1. Ag₅GaAl₂ (Immm): r²SCAN cell volume V (16 atoms) 274.2 Å³, volume per atom 17.14 Å³
2. Zn₃STe₂ (P3m1): PET-OMat-S (machine-learned potential) cell volume V (Z = 1) 158.2 Å³
3. CdSnN₂ (I-42d): HSE cell volume V 247.4 Å³, number of atoms in the cell 16, volume per atom 15.46 Å³
4. Nb (Im-3m): ADP (force field) cell volume V 35.45 Å³, number of atoms in the cell 2
5. SiGe (P-3m1): PET-OMat-S (machine-learned potential) cell volume V 87.81 Å³, number of formula units Z 2
6. ZrSn₂Se₆ (R-3): DFT-LDA cell volume V (hexagonal axes, 27 atoms) 664.4 Å³
7. NaScS₂ (R-3m): r²SCAN cell volume V (hexagonal axes, Z = 3) 241.2 Å³
8. Na₃BrCl₂ (P-3m1): HSE cell volume V (6 atoms) 143.9 Å³
9. RbMoBr₃Cl₃ (Cm): r²SCAN+U+rVV10 cell volume V 506.7 Å³, number of formula units Z 2
10. K₂MoO₄ (C2/m): r²SCAN cell volume V 506.9 Å³, number of atoms in the cell 28
11. MoSe₂ (P-3m1): DFT-LDA cell volume V (Z = 1) 58.84 Å³, volume per atom 19.61 Å³
12. GeBi2Po4 (R-3m): r²SCAN+rVV10 cell volume V (hexagonal axes, 21 atoms) 716.9 Å³